{"formula": "titanium monosilicide/CdZnTe2(110) metal-semiconductor junction", "xc": "r2SCAN", "interface energy [J/m²]": 0.83}
{"formula": "SrCa2B12O21", "sg": "Pmn21", "xc": "r2SCAN", "density [g/cm³]": 3.57, "energy above competing phases [meV/atom]": 5, "cohesive energy [eV/atom]": 6.69}
{"formula": "Eu9MgB20O41S2", "sg": "P63/m", "xc": "PBE+D3", "energy of formation [eV per atom]": -2.69}
{"formula": "Rb2MgTe2", "sg": "Ibam", "xc": "r2SCAN+rVV10 shifted to the HSE06 gap", "refractive index at long wavelengths": 2.05, "electronic permittivity": 4.21, "refractive index at 589 nm": 2.17, "birefringence at long wavelengths": 0.039, "birefringence at 589 nm": 0.048, "Abbe number": 12}
{"formula": "MgNi4O6", "sg": "Cmcm", "xc": "r2SCAN", "volume [Å³ per atom]": 9.1}
{"formula": "SrHgO2", "sg": "R-3m", "xc": "r2SCAN", "gap slope with pressure [meV/GPa]": 32.6, "theoretical gap slope with log volume [eV]": -1.84, "theoretical least direct gap slope with log volume [eV]": 1.48, "hydrostatic bulk modulus [GPa]": 56.6}
{"formula": "KPbIrH6", "sg": "P3m1", "xc": "DD-r2SCANH", "theoretical smallest direct gap [eV]": 3.780}
{"formula": "C4H12N12Na2O6", "sg": "C2/m", "xc": "r2SCAN+rVV10 shifted to the HSE06 gap", "refractive index at 589 nm (at 28° from a)": 1.47, "refractive index at 589 nm (at 24° from c)": 1.76, "refractive index at 589 nm (along b)": 2.00}